MgV1.5Al0.5O4 [I4_1/a], random solid solution / r2SCAN+U / mixing enthalpy ΔH_mix: 8.8 meV per atom / mixing enthalpy interaction parameter: 0.164 eV per shared site / ρ: 4.07 g/cm^3
β-Al0.5In0.5GaO3/β-AlIn0.5Ga0.5O3 on β-Al0.25In0.5Ga1.25O3(010) / a dielectric-dependent hybrid+SOC / CBO (β-AlIn0.5Ga0.5O3 relative to β-Al0.5In0.5GaO3): 0.165 eV / theoretical Eg(β-Al0.5In0.5GaO3): 4.66 eV / theoretical Eg(β-AlIn0.5Ga0.5O3): 5.04 eV
P63mc GaN(11-20) on P31c Si3N4(10-10) / r2SCAN+rVV10 / work of interfacial separation: 2.15 J/m² / shortest interatomic distance across the interface: 1.72 Å / interface dipole potential: -2.27 eV
In1 O1 P1 S3 [P1] / GGA-PBEsol / low-frequency dielectric constant: 8.4
Al5 As3 In2 P4 [R3m] / LDA / reciprocal of the direction-averaged inverse hole effective mass: 0.240 mₑ
gallium nitride channel with an a-Ga0.6Ti0.4O1.03N0.44 dielectric / r2SCAN with hybrid band edges (remark: a learned potential made the glass) / hole injection barrier: -0.015 eV
Al2 Mo2 Ti1 [P4/mbm] / r²SCAN / D(E) averaged from about 0.2 eV below to about 0.2 eV above EF: 0.317 states/eV per atom
Ga1 N6 Sc2 Y3 [P3m1] / PET-OMat-S (machine-learned potential) / arithmetic mean of the Voigt and Reuss shear moduli: 73.92 GPa / Young's modulus E in the Hill approximation: 193.5 GPa / elastic modulus C11: 304.9 GPa / elastic modulus C12: 125.5 GPa / elastic modulus C13: 77.64 GPa / elastic modulus C33: 345.5 GPa
Ca1 O8 V4 [C2/m] / r2SCAN+U / elastic tensor component C44: 23.1 GPa / elastic tensor component C55: 22.7 GPa / elastic tensor component C66: 84.1 GPa / elastic tensor component C15: -4.7 GPa / elastic tensor component C25: 11.3 GPa / elastic tensor component C35: 3.0 GPa
Ga2 O5 Pb2 [Immm] / HSE06 / theoretical minimum direct band gap: 3.128 eV
NiAs-type aluminum arsenide, +2.4% biaxial strain parallel to (0001) / HSE06 / D(E) averaged from about 0.2 eV below to about 0.2 eV above EF: 0.113 states/eV per atom / E_strained − E_unstrained: 11.11 meV per atom / mean biaxial stress (tension positive): 4.270 GPa
Be2 Mg1 S4 Zn1 [P-42m] / B3PW91 / lowest Γ-point phonon frequency excluding acoustic modes (imaginary reported as negative): 118.0 1/cm
Fe1 Rb1 Se2 [C2/c], Se-site Cl, 1 in every 16 substituted / HSE06 / theoretical largest gap near EF: 2.101 eV / theoretical electronic gap between occupied and empty levels: 2.101 eV / total spin moment per cell: 1 μB / largest atomic spin magnetic moment: 3.780 μB
Ag1 O8 S2 Sc1 [C2/m], (10-1) face, outermost layer 2 O, subsurface 2 O and S, from the bulk band edges / r²SCAN / surface ionization potential (IP): 6.83 eV
Cs3 Li3 Rb1 Te3 [P4/nmm] / GGA-PBEsol / theoretical band-gap energy: 0.00 eV
Bi1 Nb1 Zr1 [I4/mmm] / r²SCAN / Nb quadrupolar coupling magnitude: 90.4 MHz / max. NQR freq. (Nb): 15.1 MHz / main component Vzz of the EFG tensor at Bi: 0.86 ×10²¹ V/m² / EFG asymmetry parameter η at the Bi site: 0.00 / Bi quadrupolar coupling magnitude: 8.80 MHz / max. NQR freq. (Bi): 1.47 MHz
Ba3SrCa2W2O12 [P1], at 300 K / r²SCAN / third- to second-order force ratio F3/F2 in percent at classical thermal displacements: 15 / four-phonon share of heat-carrying phonon scattering in per cent: 21 / coherence contribution to lattice thermal conductivity in percent: 43
Ce2 Ir1 Pt1 Si2 [Imm2], periodic 1/1 multilayer / PET-OMat-S (machine-learned potential) / ΔEf: -1.02 eV/atom
potassium hexafluoroiridate(V) [R-3] / r²SCAN / Pugh's ratio B/G: 2.01 / speed of sound (longitudinal): 2.61 km/s / transverse acoustic velocity: 1.43 km/s / mean sound speed: 1.59 km/s / θD: 194 K / minimum phonon thermal conductivity: 0.51 W/mK
Nb1 Ta2 [I4/mmm] / r²SCAN / real part of the dielectric constant at a wavelength of 633 nm: -3.3 / imaginary part of the dielectric function at 633 nm: 8.6
CaY5Rh6 [Immm] / r²SCAN / main component Vzz of the EFG tensor at Ca: -0.15 ×10²¹ V/m² / EFG asymmetry parameter η at the Ca site: 0.25 / Ca quadrupolar coupling magnitude: 0.152 MHz / max. NQR freq. (Ca): 0.032 MHz
RaCaGe [P4/nmm] / HSE06 / theoretical band-gap energy: 0.48 eV
NiRhPdPt [I-4m2] / r²SCAN / m(Ni): 1.02 μB / m(Rh): 1.06 μB / m(Pd): 0.41 μB / m(Pt): 0.51 μB
Co1 Rh2 Ru1 [Pmmm] / r²SCAN / Co 3d PDOS at EF (states/eV/Co atom): 1.14 / Ru 4d PDOS at EF (states/eV/Ru atom): 1.19 / Rh 4d PDOS at EF (states/eV/Rh atom): 0.70